First-principles data

[HSE06 + spin-orbit coupling] α-BaZn2As2 (Pnma), electrons: Seebeck coefficient (1e+18 cm⁻³ doping, 600 K) = -484 μV K⁻¹, Seebeck coefficient (1e+19 cm⁻³ doping, 600 K) = -290 μV K⁻¹, Seebeck coefficient (1e+20 cm⁻³ doping, 600 K) = -120 μV K⁻¹
[DFT-r2SCAN] orthorhombic Mn2Al9 (Cmcm, orthorhombic): atomic volume = 14.9 A^3/atom